Calculated properties

According to DFT (r2SCAN), ScMoB3 (space group Cmcm) has a λep⟨(ħω)²⟩ with the r²SCAN functional of 597 meV² and an Allen-Dynes logarithmic average frequency ωln calculated with the r2SCAN functional of 30.8 meV.